According to PET-OMat-S (machine-learned potential), hafnium tantalum carbide (HfTaC₂) [P4̄m2, no. 115] has a unit cell volume (Z = 1) of 59.85 Å³ and a volume per atom of 14.96 Å³.

According to DFT (r2SCAN), Sr3In2Si2 [Immm] has a cell volume (Z = 2) of 422.4 Å³ and a volume per atom of 30.17 Å³.

At the vdW-DF3-opt2 level, Mg3CdTe4 [P-43m] shows a volume of the unit cell of 272.9 Å³ and a number of formula units Z of 1.

According to DFT (r2SCAN), barium bismuth antimonide (BaBi₂Sb) [P4₂/mmc, no. 131] has a cell volume (Z = 2) of 291.9 Å³.